Crystal, Space group, Method, Unit cell volume [Å³], Number of formula units Z
BeCaGe, "P4/nmm, #129", r2SCAN+rVV10, 110.6, 2